DFT results

compound, space group, functional, cell volume V [Å³], number of formula units Z
Dy4VFe3Sn7, No. 25, GGA-PBE, 340.2, 1